Computed values

formula & space group & functional & result \\
\hline
Nb3MoGa2C2 & P3m1 & DFT (r2SCAN) & shear modulus G 110 GPa; E 277 GPa; Poisson's ratio ν 0.26; calculated density 7.91 g/cm3; K 192 GPa; universal anisotropic index 0.51 \\
Rb2K4Co2O5 & P4_2/mnm, tetragonal & r2SCAN+rVV10 & shear modulus G 10 GPa; E 27 GPa \\
LiMo2O4 & Imma, orthorhombic & r2SCAN+U+rVV10 & shear modulus G 43 GPa; E 112 GPa \\
BaCa3Zn2 & P4mm & DFT (r2SCAN) & shear modulus G 14.4 GPa; E 35.6 GPa; Poisson's ratio ν 0.24; calculated density 3.25 g/cm3; K 22.7 GPa; universal anisotropic index 0.22 \\
Sc4C2S & Cmcm & DFT (r2SCAN) & shear modulus G 81 GPa; E 199 GPa \\
Sr3Ga2Si4 & C2/m & DFT (r2SCAN) & shear modulus G 36.9 GPa; E 90.0 GPa; Poisson's ratio ν 0.22; calculated density 4.03 g/cm3; K 51.8 GPa; universal anisotropic index 0.60 \\
TiNbB4 & P6/mmm, hexagonal & DFT (r2SCAN) & shear modulus G 248 GPa; E 573 GPa \\
Y2Ir3AuSi4 & P-4m2, tetragonal & DFT (r2SCAN) & shear modulus G 32.1 GPa; E 90.6 GPa; Poisson's ratio ν 0.41; calculated density 10.4 g/cm3; K 172 GPa; universal anisotropic index 13 \\
HfNb3C4 & Cmmm, orthorhombic & DFT (r2SCAN) & shear modulus G 211 GPa; E 512 GPa; Poisson's ratio ν 0.21; calculated density 9.10 g/cm3; K 296 GPa; universal anisotropic index 0.14 \\
Fe3GaGe2 & P6/mmm, hexagonal & DFT (r2SCAN) & shear modulus G 78 GPa; E 194 GPa \\
TmPd2Si2 & I4/mmm, tetragonal & DFT (r2SCAN) & shear modulus G 55.7 GPa; E 148 GPa; Poisson's ratio ν 0.33; calculated density 8.75 g/cm3; K 144 GPa; universal anisotropic index 0.28 \\
C10H8ClN3O2Zn & P-1, triclinic & r2SCAN+rVV10 & shear modulus G 6.4 GPa; E 17.0 GPa; Poisson's ratio ν 0.32; calculated density 1.95 g/cm3; K 14.5 GPa; universal anisotropic index 3.6 \\